Calculated properties

* monoclinic Cu3GeO10P2 (P2_1/m): r²SCAN EFG Vzz (Ge) -8.64 ×10²¹ V/m², (Vxx − Vyy)/Vzz at the Ge site 0.86, size of the Ge NMR quadrupolar coupling CQ 40.9 MHz, frequency of the uppermost Ge NQR line 6.39 MHz